Computed values

[r²SCAN+rVV10 with HSE06 band edges] Cu2GeHgSe2Te2 (C2), Li_Hg defect: transition level above valence band (0/-1) = 0.06 eV, transition level below conduction band (0/-1) = 0.36 eV
[r²SCAN with HSE06 band edges] BN3Sr3 (P4/mmm), V_B defect: transition level above valence band (+1/0) = 0.83 eV, transition level below conduction band (+1/0) = 0.50 eV, transition level above valence band (-2/-3) = 1.26 eV, transition level below conduction band (-2/-3) = 0.07 eV
[hybrid DFT (HSE06)] Al4BaS7 (Pmn21), S_Al defect, site multiplicity 4, Wyckoff letter b, coordinates 0.25, 0.18, 0.42 (remark: further charges may be stable): transition level above valence band (-1/-3) = 2.47 eV, transition level below conduction band (-1/-3) = 1.68 eV
[DFT (r2SCAN)] HfZrO4 (Pc), Si on Hf's site next to a vacancy of Hf, an ordered alloy (remark: the host may rearrange around Si_Hf–v_Hf(0); the host may rearrange around Si_Hf–v_Hf(-1)): transition level above valence band (0/-1) = 0.89 eV
[hybrid DFT (HSE06)] BaClNO3 (Pnma), V_O defect, crystallographic site 8d, x/a = 0.07, y/b = 0.55, z/c = 0.35 (remark: further charges may be stable): transition level above valence band (+2/+1) = 0.44 eV, transition level below conduction band (+2/+1) = 4.46 eV, transition level above valence band (+1/0) = 1.15 eV, transition level below conduction band (+1/0) = 3.74 eV
[r²SCAN with HSE06 band edges] BeSiP2 (I-42d), Si on Be's site (remark: further charges may be stable): transition level above valence band (+2/+1) = 1.53 eV, transition level below conduction band (+2/+1) = 0.34 eV
[hybrid DFT (HSE06)] Bi3LuO6 (R-3), V_O defect, Wyck. 18f, x/a = 0.02, y/b = 0.17, z/c = 0.87 (remark: further charges may be stable): transition level above valence band (+2/0) = 2.40 eV, transition level below conduction band (+2/0) = 1.05 eV
[DD-RSH-CAM] BaSb2Se4 (P21/c), Se vacancy, site 4e at 0.23 0.16 0.57 (remark: further charges may be stable): transition level above valence band (+2/0) = 0.78 eV, transition level below conduction band (+2/0) = 0.96 eV
[hybrid DFT (HSE06)] orthorhombic HfO3Sr (Pnma), N_O defect, crystallographic site 8d, x/a = 0.22, y/b = 0.54, z/c = 0.72 (remark: further charges may be stable): transition level above valence band (+3/+2) = 1.28 eV, transition level below conduction band (+3/+2) = 4.58 eV, transition level above valence band (+2/0) = 1.87 eV, transition level below conduction band (+2/0) = 3.99 eV, transition level above valence band (0/-1) = 2.20 eV, transition level below conduction band (0/-1) = 3.66 eV
[r²SCAN with HSE06 band edges] SrCa4P8 (C2/m), C on P's site, site 4i at 0.45 0 0.34: transition level above valence band (0/-1) = 0.71 eV, transition level below conduction band (0/-1) = 1.16 eV
[r²SCAN with HSE06 band edges] BaSrZn2O2Se2 (P3m1), Ba vacancy: transition level above valence band (-1/-2) = 1.12 eV, transition level below conduction band (-1/-2) = 2.02 eV
[hybrid DFT (HSE06)] Al2Cu2STe3 (C2), H_i defect: transition level above valence band (+1/-1) = 0.49 eV, transition level below conduction band (+1/-1) = 1.57 eV
[r²SCAN+rVV10 with HSE06 band edges] Ge2P2S6 (Pc), V_S defect, 2a (0.97, 0.23, 0.55) (remark: further charges may be stable): transition level above valence band (-1/-2) = 2.51 eV, transition level below conduction band (-1/-2) = 0.38 eV
[DD-RSH-CAM] CFN2Y (P21/m), O_F defect (remark: further charges may be stable): transition level above valence band (0/-1) = 1.43 eV, transition level below conduction band (0/-1) = 4.30 eV
[r²SCAN+rVV10 with HSE06 band edges] MoS4W (P-3m1), Mo_i defect: transition level above valence band (+1/0) = 1.12 eV, transition level below conduction band (+1/0) = 0.22 eV
[DD-RSH-CAM] Ag2BeGeS4 (I-4), N_S defect: transition level above valence band (0/-1) = 0.81 eV, transition level below conduction band (0/-1) = 2.34 eV
[DFT (r2SCAN)] amorphous O0.6667Hf0.1667Si0.1667, Bi_Hf defect, arithmetic mean over sites (remark: the same calculation in HSE06 failed its lab check; a learned potential made the glass): transition level above valence band (+1/0) = 0.64 eV, transition level above valence band (0/-1) = 0.51 eV, transition level above valence band (-1/-2) = 4.34 eV, transition level above valence band (+1/-1) = 0.57 eV
[hybrid DFT (HSE06)] tetragonal BiClO, Cl_i defect: transition level above valence band (+1/-1) = 1.90 eV, transition level below conduction band (+1/-1) = 1.68 eV
[r²SCAN+rVV10 with HSE06 band edges] Cd3MgTe4 (P-43m), F_Te defect: transition level above valence band (+1/-1) = 1.35 eV, transition level below conduction band (+1/-1) = 0.64 eV
[hybrid DFT (HSE06)] AlAs3Sr3 (Cmce), As_Al defect: transition level above valence band (-1/-2) = 1.34 eV, transition level below conduction band (-1/-2) = 0.25 eV
[DFT (r2SCAN)] BN (F-43m), C on B's site next to a vacancy of N (remark: C_B–v_N can rearrange into a lower defect): transition level above valence band (+2/+1) = 1.96 eV, transition level above valence band (+1/0) = 3.25 eV
[hybrid DFT (HSE06)] podlesnoite (BaC2Ca2F2O6), La_Ca defect: transition level above valence band (+1/-1) = 4.74 eV, transition level below conduction band (+1/-1) = 2.04 eV
[r²SCAN with HSE06 band edges] Ga2Na8O7 (P21/c), Ga_i defect: transition level above valence band (+1/0) = 3.90 eV, transition level below conduction band (+1/0) = 0.08 eV
[DFT (r2SCAN)] β-N4Si3, O_N–C_Si complex (remark: some electrons of C_Si–O_N(-3) may be the host's own): transition level above valence band (-2/-3) = 4.42 eV
[hybrid DFT (HSE06)] paralaurionite (ClHOPb), V_O defect (remark: further charges may be stable): transition level above valence band (+2/0) = 1.74 eV, transition level below conduction band (+2/0) = 2.05 eV
[r²SCAN+rVV10 with HSE06 band edges] Ba2InSbSe5 (Cmc21), K_Ba defect, 4a (0, 0.13, 0.38) (remark: By its imaginary polar vibration the perfect crystal would distort at 0 K, and these numbers are for the undistorted form): transition level above valence band (0/-1) = 0.01 eV, transition level below conduction band (0/-1) = 1.47 eV
[hybrid DFT (HSE06)] AgInTeSe (Cc), In vacancy: transition level above valence band (+2/+1) = 0.03 eV, transition level below conduction band (+2/+1) = 0.89 eV
[hybrid DFT (HSE06)] As2O5 (P41212), As vacancy, site 4a at 0.1 0.1 0: transition level above valence band (+3/+1) = 1.03 eV, transition level below conduction band (+3/+1) = 2.65 eV, transition level above valence band (+1/0) = 1.95 eV, transition level below conduction band (+1/0) = 1.74 eV, transition level above valence band (0/-1) = 2.30 eV, transition level below conduction band (0/-1) = 1.39 eV
[DFT (r2SCAN)] monoclinic O2Zr (P21/c), Si_Zr–Mg_Zr complex (remark: the host may rearrange around Mg_Zr–Si_Zr(+1); a lower state of Mg_Zr–Si_Zr(+1) may be missing; the host may rearrange around Mg_Zr–Si_Zr(0)): transition level above valence band (+1/0) = 0.14 eV
[hybrid DFT (HSE06)] cassiterite (O2Sn), H_i–N_O complex (remark: N_O–H_i(+5) may not be converged; the host may rearrange around N_O–H_i(+5)): transition level above valence band (+5/+2) = 0.49 eV, transition level below conduction band (+5/+2) = 2.35 eV
[r²SCAN with HSE06 band edges] BiCsF6 (R-3), Zr_Bi defect: transition level above valence band (+1/0) = 1.37 eV, transition level below conduction band (+1/0) = 4.03 eV, transition level above valence band (0/-1) = 2.78 eV, transition level below conduction band (0/-1) = 2.62 eV
[hybrid DFT (HSE06)] amorphous Ga2O3, Ti on Ga's site, mean over sites (remark: this method failed its lab check; a learned potential made the glass; often metastable): transition level above valence band (+1/0) = 3.73 eV, transition level below conduction band (+1/0) = 0.02 eV